tetragonal PbSrBr2F2 in P4mm / r2SCAN shifted to the HSE06 gap / absorption threshold for vertical transitions at α = 1 μm⁻¹ 4.40 eV / calculated blueshift of the absorption onset from the bandgap 0.07 eV / absorption threshold for vertical transitions at α = 10 μm⁻¹ 5.15 eV / α_dir(589 nm) 0.00 per μm / theoretical maximum power conversion efficiency of a 0.5 μm thick solar cell from direct absorption 0.0 %
PtSi(100)/ZnRh2O4(111) interface / r2SCAN+rVV10 (remark: this method failed a lab check: work of separation) / work of separation (WoS) 3.50 J m-2